crystal & symmetry & theory & result \\
\hline
orthorhombic Ta$_4$VB$_6$ & Cmmm, No. 65 & r²SCAN & electronic density of states N(E$_F$) with SO coupling 0.29 per eV per atom; cohesion energy calculated with SO coupling 7.35 eV atom⁻¹ \\
tetragonal Fe$_4$Au & I4/m, No. 87 & r²SCAN & electronic density of states N(E$_F$) with SO coupling 0.57 per eV per atom \\
monoclinic TaRh$_6$Pt$_2$ & C2/m, No. 12 & r²SCAN & electronic density of states N(E$_F$) with SO coupling 1.03 per eV per atom; cohesion energy calculated with SO coupling 5.79 eV atom⁻¹ \\
orthorhombic Zr$_{12}$In$_3$Bi & Pmmm, No. 47 & r²SCAN & electronic density of states N(E$_F$) with SO coupling 0.95 per eV per atom \\
orthorhombic Ag$_2$HgSnSe$_2$S$_2$ & Fmm2, No. 42 & r2SCAN+rVV10 & electronic density of states N(E$_F$) with SO coupling 0.001 per eV per atom \\
tetragonal La$_5$Ge$_2$Te & I4/mcm, No. 140 & r²SCAN & electronic density of states N(E$_F$) with SO coupling 0.71 per eV per atom \\
orthorhombic NbRuRhAu & Pmmm, No. 47 & r²SCAN & electronic density of states N(E$_F$) with SO coupling 0.75 per eV per atom \\
cubic SrLa$_3$Sb$_3$ & P2$_1$3, No. 198 & r2SCAN+rVV10 & electronic density of states N(E$_F$) with SO coupling 0.65 per eV per atom \\
SrMg2IrGa & P4/mmm & r²SCAN & electronic density of states N(E$_F$) with SO coupling 0.31 per eV per atom \\
Ra2InZrO6 & Fm-3m & r²SCAN & electronic density of states N(E$_F$) with SO coupling 0.66 per eV per atom \\
orthorhombic Fe$_5$Ir$_6$Ga & Cmmm, No. 65 & r²SCAN & electronic density of states N(E$_F$) with SO coupling 0.30 per eV per atom \\
monoclinic Ag$_2$Au$_5$ & C2/c, No. 15 & r²SCAN & electronic density of states N(E$_F$) with SO coupling 0.29 per eV per atom \\